Computed values

According to DFT-r2SCAN, F7 K2 Li2 Sr1 (C2/m, No. 12) has an E_VBM − E_VBM(opposite spin) of 0.10 eV.